LaMgGa (P-62m, No. 189) by r2SCAN -> conventional cell volume 230.5 Å³, number of formula units Z 3